DFT results

* La1 O8 Sc2 Y1 (Cm): r2SCAN-L median photon energy of the optical transitions 7.898 eV
* Hf2PtS6 (R-3), at 2 GPa: OFR2 median photon energy of the optical transitions 3.369 eV
* La2 S3 (P2₁/m): r2SCAN meta-GGA median photon energy of the optical transitions 5.802 eV
* O8 Pb1 Sn3 (Pm), (001) in-plane biaxial strain of -1%: DFT-LDA median photon energy of the optical transitions 6.583 eV
* Al1 O2 S1 Y1 (P4mm), (001) in-plane biaxial strain of -2.4%: DFT (PBEsol) median photon energy of the optical transitions 7.690 eV, strain energy per atom 17.56 meV/atom, average in-plane stress (tensile positive) -8.261 GPa
* Au6 Pb1 Rb2 Sn1 (R3m): TASK median photon energy of the optical transitions 1.183 eV
* wurtzite-derived Mg₂PN₃, +1.5% axial strain in the [001] direction: N12 median photon energy of the optical transitions 9.137 eV, strain energy per atom 1.128 meV/atom, uniaxial stress (tension positive) 2.455 GPa
* ordered AlSb₀.₅P₀.₅ (I4̄2d), 2 GPa: TPSS median photon energy of the optical transitions 4.236 eV
* BaSnS3 (Pnma): HSE06 hybrid DFT median photon energy of the optical transitions 6.228 eV